Calculated properties

## FrS2AtO8 (C2/m)
r²SCAN shifted to the HSE06 gap results
refractive index at 589 nm nearly normal to the bc plane: 1.56
refractive index n along [010] at λ = 589 nm: 1.81
n (λ = 589 nm, E at 6° to c): 1.83

## Li2CaHfF8 (I-4)
r2SCAN results
√⟨u²⟩ per Cartesian component for Li at 298 K: 0.115 Å
√⟨u²⟩ per Cartesian component for Ca at 298 K: 0.086 Å
√⟨u²⟩ per Cartesian component for Hf at 298 K: 0.075 Å
√⟨u²⟩ per Cartesian component for F at 298 K: 0.107 Å

## MnOF2 (P21/c), (11-1) surface, ending in F over F and MnF, from the bulk band edges
HSE06 results
valence band maximum below the vacuum level: 6.90 eV

## AuRh4Ti3 (R-3m, no. 166)
r2SCAN results
Ti 3d orbital occupancy per atom: 2.7
E_F-referenced center of mass of the occupied Ti 3d partial DOS: -2.94 eV
Rh 4d orbital occupancy per atom: 8.3
E_F-referenced center of mass of the occupied Rh 4d partial DOS: -3.31 eV
Au 5d orbital occupancy per atom: 9.6
E_F-referenced center of mass of the occupied Au 5d partial DOS: -5.20 eV

## CdPtGeO5 (C2/c), O vacancy, site 8f at 0.11 0.21 0.62, in equilibrium with the phases into which the crystal would decompose
r²SCAN with HSE06 band edges results
remark: further charges may be stable
defect formation energy at the valence band maximum (q = 0): 2.40 eV
defect formation energy at the valence band maximum (q = -1): 4.00 eV
defect formation energy at the valence band maximum (q = -2): 6.23 eV

## Sr2N (distrontium nitride) (P-3m1, no. 164)
r²SCAN+rVV10 results
EFG V_zz (Sr): -0.32 ×10²¹ V/m²
EFG asymmetry parameter η at the Sr site: 0.00
Sr quadrupolar coupling constant C_Q (absolute value): 2.33 MHz
highest-frequency Sr NQR line: 0.389 MHz
EFG V_zz (N): 0.78 ×10²¹ V/m²
EFG asymmetry parameter η at the N site: 0.00

## GaIn4N6Y (P3, no. 143)
GFN1-xTB (tight binding) results
bulk modulus: 56 GPa

## AlHfMo (Amm2, no. 38)
r2SCAN results
Drude plasma energy ħΩ_p: 2.39 eV
RMS Fermi velocity: 2.22 ×10⁵ m/s
ρ_0 × λ: 20.9 ×10⁻¹⁶ Ω m²
lowest plasma frequency ω_p: 2.28 eV
maximum plasma frequency: 2.45 eV
resistivity–mean free path product along the best axis: 20.6 ×10⁻¹⁶ Ω m²

## RbAgCaH4 (I4mm)
PBEsol results
lowest zone-center optical phonon frequency (negative if imaginary): -586.8 1/cm
ε_∞ (isotropic average): 5.046
mean long-wavelength refractive index: 2.246
signed birefringence (n_ε − n_ω): -0.326

## InN4PZn2 (Pmn21, no. 31)
r2SCAN results
hole effective mass along [100]: 0.55 m_e
hole effective mass along the b axis: 2.6 m_e
m_h* along c: 3.3 m_e

## Ni2SbZn (Fm-3m, no. 225)
r2SCAN results
average DOS within approximately ±0.2 eV of the Fermi level: 0.341 states/eV per atom
average Fermi velocity: 7.319 10⁵ m/s
direction-averaged Drude plasma frequency: 5.964 eV
mean ρ_0 × λ over crystal directions: 10.41 10⁻¹⁶ Ω m²

## Al3Hf12Zr (P4/mmm, no. 123), neutral carbon in an interstitial position (C_i), 32-atom host supercell, chemical potentials taken from the elemental phases
r²SCAN+SOC results
remark: doubtful: it includes the strain energy of another functional's geometry
E_f: -1.24 eV

## Cl6CuKPb (C2, no. 5)
r²SCAN+rVV10 results
VB1–VB2 splitting in the spin channel of the VBM: 0.46 eV

## Ge4Hf3Ni4Ti (105) (I-42m, no. 121), spin polarisation off
r2SCAN results
surface formation energy: 2.44 J m-2

## Ti2BN (Cmcm), (001) surface, 9.0 Å film
HISS results
calculated band gap E_g: 0.00 eV

## niobium monoxide/4H-SiC (0001) contact
r²SCAN with HSE06 band edges results
remark: this method failed its lab check
electron Schottky barrier: 1.02 eV
hole Schottky barrier: 2.12 eV